Y4Po3Te (Pm-3m) by r2SCAN -> volume of the conventional unit cell (Z = 1) 249.4 Å³, volume per atom 31.18 Å³
antiperovskite Gd3AlC by HSE06 -> unit cell volume 121.7 Å³, number of formula units Z 1
cubic TiAgZn2 (Fm-3m) by PBEsol+SOC -> volume of the conventional unit cell (Z = 4) 237.5 Å³
α-Mg3Sb2 by PBE -> unit cell volume (Z = 1) 135.2 Å³
cubic ZrGa12 (Fm-3m) by PBEsol -> cell volume V (52 atoms) 1141 Å³
Sr2IrAgC (P4/mmm) by PBEsol -> unit cell volume 113.3 Å³, number of formula units Z 1
rhombohedral Sn2SSe (R-3m) by LDA -> cell volume V (hexagonal axes) 292.3 Å³, number of formula units Z 3, volume per atom 24.36 Å³
hexagonal WVRu6 (P-6m2) by r2SCAN -> volume of the conventional unit cell 110.1 Å³, number of atoms in the cell 8
WCrCo2 (P4/mmm) by r2SCAN -> unit cell volume (4 atoms) 47.32 Å³
monoclinic BaPb2TeO6 (C2/m) by r²SCANh -> unit cell volume 335.6 Å³, number of formula units Z 2
orthorhombic ZrTaSi (Ima2) by PBEsol -> unit cell volume 206.4 Å³, number of formula units Z 4
AlB2-type ZrB2 by r²SCAN+SOC -> volume of the conventional unit cell (3 atoms) 30.85 Å³, volume per atom 10.28 Å³
trigonal PbCdAl2Hf9N6 (P3m1) by PBEsol -> unit-cell volume 283.9 Å³, number of formula units Z 1
hexagonal Ti4GaSn (P-6m2) by PBEsol -> conventional cell volume (6 atoms) 100.2 Å³
monoclinic Zn5Cd3Hg2Se2Te8 (Pm) by PET-OMat-S (machine-learned potential) -> volume of the unit cell 633.5 Å³, number of formula units Z 1
Hf2Nb3SiCN3 (Imm2) by PBE -> unit-cell volume (20 atoms) 253.6 Å³